crystal  space group  theory  result
Sb3GaSeS3Te2  Cm  r2SCAN+D3(BJ)  unit cell volume 535.0 Å³; number of formula units Z 2
rhombohedral YBO3 (yttrium orthoborate)  R-3c, No. 167  HSE06  unit cell volume (hexagonal axes, 30 atoms) 355.8 Å³
monoclinic Ti-Mn-Co compound Ti4MnCo  P2/m, No. 10  PBEsol  volume of the unit cell (Z = 1) 82.63 Å³
Y10PN  P2/m  PET-MAD-S 1.6 (machine-learned potential)  unit cell volume 354.0 Å³; number of atoms in the cell 12
CuNi(SO4)2  P21/c  r2SCAN+U  unit-cell volume 270.7 Å³; number of atoms in the cell 24
triclinic AlNb2O14P3  P1, No. 1  r²SCAN  conventional cell volume 321.2 Å³; number of formula units Z 1; volume per atom 16.06 Å³
monoclinic vanadium molybdenum oxide V5Mo2O19  Pm, No. 6  r2SCAN+U  volume of the unit cell 395.5 Å³; number of formula units Z 1
CsAl(CN2)2  I4/mcm  r2SCAN+rVV10  unit cell volume 574.1 Å³; number of atoms in the cell 32; volume per atom 17.94 Å³
monoclinic Pb2SSeTe2Zn2  Pm, No. 6  r²SCAN  volume of the conventional unit cell 231.2 Å³; number of formula units Z 1
tetragonal hafnium zirconium titanium oxide HfZrTi2O8  I-4m2, No. 119  MACE-MPA-0 (machine-learned potential)  cell volume 301.0 Å³; number of atoms in the cell 24
monoclinic CsSb (cesium monoantimonide)  P2_1/c, No. 14  r2SCAN+rVV10  volume of the conventional unit cell (16 atoms) 734.9 Å³; volume per atom 45.93 Å³
orthorhombic La-Al-Sn compound La2AlSn2  Immm, No. 71  r²SCAN  unit cell volume 288.6 Å³; number of formula units Z 2; volume per atom 28.86 Å³